DFT results

## Ni2PtCu2Ga2 (space group C2/m, #12)
DFT-r2SCAN results
worst-axis resistivity scaling figure of merit ρ_0 × λ: 13.1 ×10⁻¹⁶ Ω m²

## Hf5Zr (space group P-62m, #189)
DFT-r2SCAN results
worst-axis resistivity scaling figure of merit ρ_0 × λ: 17.4 ×10⁻¹⁶ Ω m²

## Sc4ZnGaO (space group Cmcm, #63)
DFT-r2SCAN results
worst-axis resistivity scaling figure of merit ρ_0 × λ: 41.0 ×10⁻¹⁶ Ω m²

## Y4CTe (space group C2/c, #15)
DFT-r2SCAN results
worst-axis resistivity scaling figure of merit ρ_0 × λ: 65.2 ×10⁻¹⁶ Ω m²
degree of spin polarization of the current: 7 %

## Dy2CuGe6 (space group Amm2, #38)
DFT-r2SCAN results
worst-axis resistivity scaling figure of merit ρ_0 × λ: 36.8 ×10⁻¹⁶ Ω m²

## MnTiTe4 (space group P2/m, #10)
r2SCAN+rVV10 results
worst-axis resistivity scaling figure of merit ρ_0 × λ: 46.1 ×10⁻¹⁶ Ω m²
degree of spin polarization of the current: 27 %

## Hf2Fe12P7 (space group P-6, #174)
DFT-r2SCAN results
worst-axis resistivity scaling figure of merit ρ_0 × λ: 218 ×10⁻¹⁶ Ω m²
degree of spin polarization of the current: 7 %

## MgPtGa2 (space group Cmcm)
DFT-r2SCAN results
worst-axis resistivity scaling figure of merit ρ_0 × λ: 19.2 ×10⁻¹⁶ Ω m²

## Ba2Ni5Zn12 (space group R-3m, #166)
DFT-r2SCAN results
worst-axis resistivity scaling figure of merit ρ_0 × λ: 20.7 ×10⁻¹⁶ Ω m²

## HfPd6Zn5 (space group Cmmm)
DFT-r2SCAN results
worst-axis resistivity scaling figure of merit ρ_0 × λ: 38.3 ×10⁻¹⁶ Ω m²

## Sc3Ti2Zn3 (space group Immm, #71)
DFT-r2SCAN results
worst-axis resistivity scaling figure of merit ρ_0 × λ: 28.8 ×10⁻¹⁶ Ω m²

## ordered Ba2.5Sr0.5Ga2 (space group C2/m, #12)
DFT-r2SCAN results
worst-axis resistivity scaling figure of merit ρ_0 × λ: 133 ×10⁻¹⁶ Ω m²
degree of spin polarization of the current: 13 %

## Ti2N2F (space group I4/mmm, #139)
DFT-r2SCAN results
worst-axis resistivity scaling figure of merit ρ_0 × λ: 20.8 ×10⁻¹⁶ Ω m²

## BaCaMg2Rh (space group P4/mmm, #123)
DFT-r2SCAN results
worst-axis resistivity scaling figure of merit ρ_0 × λ: 21.8 ×10⁻¹⁶ Ω m²

## NbIrB3 (space group Cmcm, #63)
DFT-r2SCAN results
worst-axis resistivity scaling figure of merit ρ_0 × λ: 27.8 ×10⁻¹⁶ Ω m²

## YSc2Al2 (space group Cmcm)
DFT-r2SCAN results
worst-axis resistivity scaling figure of merit ρ_0 × λ: 46.8 ×10⁻¹⁶ Ω m²

## SrPdAu2 (space group R-3m, #166)
DFT-r2SCAN results
worst-axis resistivity scaling figure of merit ρ_0 × λ: 21.9 ×10⁻¹⁶ Ω m²

## Mg3Ni4Ge4 (space group Immm, #71)
DFT-r2SCAN results
worst-axis resistivity scaling figure of merit ρ_0 × λ: 18.4 ×10⁻¹⁶ Ω m²

## CaYPtGa (space group Amm2)
DFT-r2SCAN results
worst-axis resistivity scaling figure of merit ρ_0 × λ: 23.9 ×10⁻¹⁶ Ω m²

## BaAu2In (space group P6_3/mmc, #194)
DFT-r2SCAN results
worst-axis resistivity scaling figure of merit ρ_0 × λ: 41.8 ×10⁻¹⁶ Ω m²

## Sr2Cu3GaAl4 (space group P-4m2)
DFT-r2SCAN results
worst-axis resistivity scaling figure of merit ρ_0 × λ: 26.9 ×10⁻¹⁶ Ω m²

## Ca2RhCuSn4 (space group Amm2, #38)
DFT-r2SCAN results
worst-axis resistivity scaling figure of merit ρ_0 × λ: 21.1 ×10⁻¹⁶ Ω m²

## Ti2CoNi (space group P4/mmm, #123)
DFT-r2SCAN results
worst-axis resistivity scaling figure of merit ρ_0 × λ: 27.5 ×10⁻¹⁶ Ω m²

## ordered Sr0.5Ca0.5Ag2 (space group Imm2, #44)
DFT-r2SCAN results
worst-axis resistivity scaling figure of merit ρ_0 × λ: 21.8 ×10⁻¹⁶ Ω m²

## Sr2RhPd3As4 (space group P-4m2, #115)
DFT-r2SCAN results
worst-axis resistivity scaling figure of merit ρ_0 × λ: 83.2 ×10⁻¹⁶ Ω m²

## Ca3Ga4Si2 (space group C2/m, #12)
DFT-r2SCAN results
worst-axis resistivity scaling figure of merit ρ_0 × λ: 45.2 ×10⁻¹⁶ Ω m²

## TaCr3Ga2C2 (space group P3m1, #156)
DFT-r2SCAN results
worst-axis resistivity scaling figure of merit ρ_0 × λ: 199 ×10⁻¹⁶ Ω m²
degree of spin polarization of the current: -10 %

## Sc3IrAu2 (space group P4/mmm, #123)
DFT-r2SCAN results
worst-axis resistivity scaling figure of merit ρ_0 × λ: 16.8 ×10⁻¹⁶ Ω m²

## CrCo4Ni (space group P4/mmm, #123)
DFT-r2SCAN results
worst-axis resistivity scaling figure of merit ρ_0 × λ: 9.81 ×10⁻¹⁶ Ω m²
degree of spin polarization of the current: 4 %

## Ba2RuAuN (space group P4/mmm, #123)
r2SCAN+rVV10 results
worst-axis resistivity scaling figure of merit ρ_0 × λ: 40.5 ×10⁻¹⁶ Ω m²

## TiRuAl (space group Cmcm)
DFT-r2SCAN results
worst-axis resistivity scaling figure of merit ρ_0 × λ: 23.3 ×10⁻¹⁶ Ω m²

## Y2Ru2Al (space group C2/c, #15)
DFT-r2SCAN results
worst-axis resistivity scaling figure of merit ρ_0 × λ: 25.6 ×10⁻¹⁶ Ω m²